Simulation summary

When ordered In0.4Ga0.2Al0.4P [I-4m2] is calculated with GFN1-xTB (tight binding), the lowest zone-center optical phonon frequency (negative if imaginary) is 50.94 1/cm.
When Ba3Se2Te [P-3m1] is calculated with GGA-PBEsol, the electron effective mass m* is 0.38 m_0.